r²SCAN predicts that cubic Sr$_{3}$Pd$_{20}$P$_{6}$ (Fm$\bar{3}$m) has a reflectivity at 450 nm of 42 %, a reflectivity at 550 nm of 49 %, a reflectivity at 633 nm of 53 % and a reflectivity at 650 nm of 53 %.

r²SCAN predicts that the (11$\bar{1}$) facet of monoclinic LaMoO$_{4}$ (C2/c) has a specific surface energy of 0.86 J/m^2.